Calculated properties

When CsV2F6 in Imma is calculated with r2SCAN+rVV10, the net magnetic moment is 5.00 μB/formula unit.
When Ag4Cr3CoO8 in C2/m is calculated with PBE+U (remark: another spin order may be lower), the net moment is 2.99 μB/formula unit.
We ran r2SCAN on Lu2Sc3O7 in C2/m and found that its total magnetic moment is 0.00 μB per formula unit.
When Mn3FeRuW3O16 in C2 is calculated with r2SCAN+U (remark: the magnetic order is undecided), the magnetic moment is 17.00 μB per formula unit.
When RbEu2Ta3O10 in P4/mmm is calculated with PBE+U (remark: other calculations of this phase find no net moment), the total spin moment is 14.00 μB per formula unit.
When Cs3ScSi2O6F2 in P-3m1 is calculated with r2SCAN, the magnetic moment is 0.00 μB per formula unit.
We ran r2SCAN on InGaO3 in R3c and found that its total magnetic moment is 0.00 μB per formula unit.
We ran r2SCAN on PtPb2I in R-3m and found that its total spin moment is 0.00 μB/formula unit.
When KPdCrF6 in R-3m is calculated with r2SCAN+U, the magnetic moment per formula unit is 5.00 μB.
We ran r2SCAN on NbRh4Ga3 in Pmmm and found that its net magnetic moment is 0.00 μB/formula unit.
When Li2Ge3B12 in P42/mmc is calculated with r2SCAN, the total spin moment per formula unit is 0.00 μB.
We ran r2SCAN on TaNiCo4 in F-43m (remark: another spin order may be lower) and found that its total magnetic moment is 6.25 μB/formula unit.
When ZrWO4 in I41/amd is calculated with r2SCAN+U, the total spin moment is 2.00 μB per formula unit.
We ran GAM on Mn3Fe4 in I4/mmm and found that its net moment m per formula unit is 13.00 Bohr magnetons.
When Cs3Mn3V4O16 in P-1 is calculated with r2SCAN+U, the magnetic moment per formula unit is 12.00 μB.
When MgMnGeO4 in Pnma is calculated with r2SCAN+U, the magnetic moment is 0.00 μB per formula unit.
When Ni9Te8 in P-6m2 is calculated with r2SCAN, the net magnetic moment is 0.00 μB/formula unit.
When Ti4CCl4 in P2/m is calculated with r2SCAN+D4, the magnetic moment is 0.00 μB/formula unit.
When Au2GaAl3 in R3m is calculated with r2SCAN, the magnetic moment per formula unit is 0.00 μB.
We ran HSE06 on Na3HfTaSi3O12 in Cc and found that its total magnetic moment per formula unit is 0.00 μB.
We ran HSE06 on Pb2CrO5 in C2/m and found that its total magnetic moment per formula unit is 0.00 μB.
When NaTa3O6 in Immm is calculated with r2SCANh, the total spin moment is 0.00 μB/formula unit.
When NaNiCrF6 in P42nm is calculated with PBE+U (remark: another spin order may be lower), the net moment is 5.00 μB/formula unit.
When Ca3MoO6 in R-3 is calculated with r2SCAN, the total magnetic moment is 0.00 μB per formula unit.